Computed values

Compound, Space group, System, Theory, Adsorption energy of H from the exchange-correlation functional chosen for this run [eV]
Rb2PdAu2 (010) surface, "Cmce, no. 64", slab: large, r²SCAN+rVV10, -0.06